Computed values

| Compound | Space group | Case | Theory | Remark | Result |
|---|---|---|---|---|---|
| RaDyAgTe₃ | Cmcm | - | r2SCAN+rVV10 | - | distance to the next valence band 0.01 eV |
| PbNi2Cl6 | P-31m | - | PBEsol | - | volume 22.4 Å³/atom |
| CrSiS₃ | R3̄ | - | r2SCAN+rVV10 | - | energy above hull 25 meV/atom; cohesive energy 4.40 eV/atom; density 3.10 g/cm³ |
| AgAuSn₂ | P4/mmm | - | HSE06 | - | lowest optical phonon at the zone centre (negative if imaginary) 24.47 cm⁻¹ |
| Mg₈NiPt₂ | C2/m | - | r2SCAN | - | states at Fermi level with spin-orbit coupling 0.36 per eV per atom; cohesive energy with spin-orbit coupling 3.01 eV/atom |
| MoFeSb | F-43m | - | r2SCAN | - | interband ε2 (3 eV) 23; interband ε2 (5 eV) 11 |
| YScGa₄ | F4̄3m | - | r2SCAN | - | interband ε2 (0.5 eV) 24; interband ε2 (0.75 eV) 24; interband ε2 (1 eV) 20; interband ε2 (1.25 eV) 34; interband ε2 (1.5 eV) 38; interband ε2 (2 eV) 30 |
| Na2Ni2O5 | P1 | - | r2SCAN+U | - | formation energy -1.15 eV/atom |
| Rb₂PdF₆ | Fm3̄m | - | r2SCAN | - | shear modulus 9.6 GPa; Young's modulus 24.8 GPa; Poisson ratio 0.29; density 4.18 g/cm³; hydrostatic bulk modulus 20.0 GPa; universal anisotropy index 0.00 |
| RbNiAs | C2/m | - | r2SCAN | - | net magnetic moment 0.00 μB/atom |
| Sc₃PdPt₂In₃ | P6̄2m | - | r2SCAN | - | reflectance (450 nm) 47 %; reflectance (550 nm) 57 %; reflectance (633 nm) 57 %; reflectance (650 nm) 57 % |
| cubic PdSb₂(100) on tetragonal LaOCl(001) | - | - | r2SCAN+rVV10 | - | shortest distance across 3.13 Å; interface dipole 0.02 eV |
| AgCuHgGeS₄ | I4̄ | - | HSE06 + spin-orbit coupling | - | undoped Seebeck coefficient with scattering by density of states (600 K) -852 μV/K; undoped Seebeck coefficient with scattering by density of states (900 K) -555 μV/K |
| AuCu₂VSe₄ | P4̄2m | - | TM | - | volume 22.3 Å³/atom |
| gallium arsenide (GaAs) | - | nearest-neighbor B_Ga–V_As pair | r2SCAN | B_Ga–v_As can rearrange into a lower defect | transition level above valence band (+3/+1) -0.12 eV |
| MnCo₂Ga₃ | P4/mmm | under 12 GPa pressure | PBEsol | - | volume 11.2 Å³/atom |